DFT results

Mg3Al11 in Immm was studied in r²SCAN, where its ρλ figure of merit along the worst transport axis equals 12.1 ×10⁻¹⁶ Ω m². MnIn2F4 in I4/mmm was studied in r2SCAN+U, where its net spin moment equals 0.00 μB per atom. Mobile electrons in pseudo-orthorhombic CAS2 was studied in HSE06 + spin-orbit coupling, where its thermopower at 900 K for a doping level of 1e+18 cm⁻³ equals -548 μV K⁻¹, its thermopower at 900 K for a doping level of 1e+19 cm⁻³ equals -351 μV K⁻¹ and its thermopower at 900 K for a doping level of 1e+20 cm⁻³ equals -167 μV K⁻¹. Within r2SCAN+rVV10 with HSE06 band edges, Mg on Ga's site in La3ZnGaSe7 in P63 (in the growth that favours it most) (remark: further charges may be stable) is found to have a ΔH_f (E_F = E_VBM + E_g/2) of 0.70 eV. In experiments on La2SiO5 (P21/c), the optical gap is 4.94 eV (undoped, indirect Tauc plot, diffuse reflectance). Within HSE06, lanthanum oxyorthosilicate in C2/c is found to have a calculated minimum vertical gap between the valence and conduction bands of 6.28 eV and a bandgap calculated with spin–orbit coupling (SOC) of 6.28 eV. An isolated sheet of alpha-zirconium diiodide in P2_1/m (1-layer) was studied in rVV10, where its cleavage energy E_cl equals 0.33 J m-2. Within r²SCAN, La2ScPt4Zn3 in P-4m2 is found to have a formation energy per atom of -0.95 eV atom⁻¹. Ba5Ir2O9 in P321 was studied in r²SCAN, where its ΔE_hull equals 0.0 meV atom⁻¹, its cohesive energy of the solid equals 5.35 eV atom⁻¹, its ρ_calc equals 7.60 g/cm³ and its SOC-corrected formation energy equals -2.243 eV atom⁻¹. Within r2SCAN+rVV10, a (211)-oriented surface of cadmium diarsenide in I4_122 is found to have a surface energy γ of 0.66 J m-2. Within r2SCAN+rVV10, a (110)-oriented surface of In2SnSe in I-42d is found to have a surface energy γ of 0.49 J m-2. CsInSe2 in C2/c was studied in r2SCAN+rVV10, where its G-modulus equals 9.9 GPa, its Young's modulus equals 26.1 GPa, its Poisson ratio equals 0.32, its ρ_calc equals 4.78 g/cm³, its bulk modulus B equals 23.9 GPa and its Ranganathan–Ostoja-Starzewski anisotropy index equals 0.70. SrMgAu2Al2 in P-3m1 was studied in r²SCAN, where its density of states at the Fermi energy including spin-orbit interaction equals 0.31 per eV per atom. A (100)-oriented surface of In4SnTe5 in I4/mmm (d_slab = 4.4 Å) was studied in PBEsol, where its E_vac − E_CBM equals 4.32 eV. P-type carriers in lanthanum tantalate in I4_1/a was studied in r2SCAN + spin-orbit coupling, where its max. power factor/τ (T = 300 K) equals 25 ×10¹⁰ W/(m K² s), its max. power factor/τ (T = 600 K) equals 29 ×10¹⁰ W/(m K² s) and its max. power factor/τ (T = 900 K) equals 29 ×10¹⁰ W/(m K² s). Within r2SCAN+U, delafossite CuRhO2 (temperature: 300) is found to have a largest eigenvalue of κ_lat (r2SCAN+U, phonon BTE, T = 300 K) of 76.14 W/(m·K), an orientation-averaged κ_ph at 300 K with all elements monoisotopic (Boltzmann transport, r2SCAN with a Hubbard U correction) of 75.33 W/(m·K), a four-phonon contribution to the total scattering rate of heat-carrying phonons at 300 K (BTE, r2SCAN+U) of 21.1 %, a phonon mean free path at 50% cumulative lattice thermal conductivity at 300 K (BTE, r2SCAN+U) of 82.2 nm, a lattice thermal conductivity along the a axis at 300 K from the Boltzmann transport equation with r2SCAN+U of 76.14 W/(m·K) and a r2SCAN+U phonon thermal conductivity in the b direction at 300 K from the Boltzmann transport equation of 76.14 W/(m·K). MnTi2(PO4)3 in R-3c was studied in r2SCAN+U, where its hydrostatic pressure coefficient of the energy gap equals -3.0 meV/GPa, its calculated bandgap volume deformation potential α_V equals 0.43 eV, its calculated V(∂E_g^dir/∂V) equals 0.45 eV, its d ln M/d ln V equals 0.17 and its bulk modulus B equals 140 GPa. CsGdFeO3 in P2_1/m was studied in r2SCAN+U, where its principal EFG component V_zz at the Cs site equals 7.18 ×10²¹ V/m², its EFG asymmetry parameter η at the Cs site equals 0.53, its Cs quadrupolar coupling magnitude equals 0.596 MHz, its position of the highest-frequency peak in the cesium NQR spectrum equals 0.124 MHz, its principal EFG component V_zz at the Gd site equals -19.0 ×10²¹ V/m² and its EFG asymmetry parameter η at the Gd site equals 0.99. Ge4As2Te7(0001)/SnSb2Te4(0001) was studied in r2SCAN+rVV10 with HSE06 band edges, where its VBM of Ge4As2Te7 relative to SnSb2Te4 equals 0.20 eV. Within HSE06+D3, Pb18TiSiO22 in I4 (treated as non-magnetic) is found to have a formation energy per atom of -1.28 eV atom⁻¹. Experimentally, CaMn2O4 (marokite, Pbcm) has a density of 4.63 g/cm³ (calculated from X-ray cell). CaMn2O4 in I4_1/a was studied in r2SCAN+U, where its ΔE_hull equals 68 meV atom⁻¹ and its ρ_calc equals 4.15 g/cm³. Within r²SCAN, SmMgPd in P-62m is found to have a λ of 0.56, a relative contribution of the three lowest phonon branches to λ of 28 %, a T_c (superconducting, no 4f moments) of 1.2 K, a superconducting transition temperature from an anisotropic calculation without 4f moments of 1.3 K, a McMillan superconducting critical temperature in the absence of 4f moments of 1.4 K and an Allen–Dynes T_c neglecting 4f magnetic moments of 1.4 K. A missing arsenic atom in SrCaMgSbAs in Cmc2_1 (under the most favorable growth conditions for the defect) was studied in r2SCAN+rVV10 with HSE06 band edges, where its formation energy at the VBM for charge state +3 equals 1.08 eV, its formation energy at the VBM for charge state +2 equals 0.35 eV, its formation energy at the VBM for charge state +1 equals 0.55 eV, its formation energy at the VBM for charge state 0 equals 1.75 eV, its formation energy at the VBM for charge state -1 equals 3.38 eV and its formation energy at the VBM for charge state -2 equals 5.32 eV. Within r²SCAN, Mg2RhAg in P4/mmm is found to have a ρλ figure of merit along the worst transport axis of 29.3 ×10⁻¹⁶ Ω m². Within r²SCAN, ZrTiAl2 in P4/mmm is found to have a closest Al–Al contact distance of 2.91 angstrom and a d_NN(Zr–Ti) of 2.91 angstrom.